{"formula": "Ti2Cu3–Si (111) interface", "xc": "r²SCAN with HSE06 band edges", "remark": "this method failed its lab check", "n-type barrier height [eV]": 0.38, "p-type barrier height [eV]": 0.74}
{"formula": "Fe2F5·2H2O", "sg": "C2/c", "xc": "r²SCAN+U", "total magnetic moment per atom [μB per atom]": 0.00, "observed": "Fe2F5(H2O)2 (Imma): saturation moment per atom = 0.0923 μB (spontaneous moment, low temperature, magnetization)"}
{"formula": "La2MgZn16", "sg": "R3m", "xc": "r2SCAN", "ρλ product along the least favorable axis [×10⁻¹⁶ Ω m²]": 22.9}
{"formula": "AgRhSrAs", "sg": "P4/nmm", "xc": "r2SCAN", "ρλ product along the least favorable axis [×10⁻¹⁶ Ω m²]": 49.4}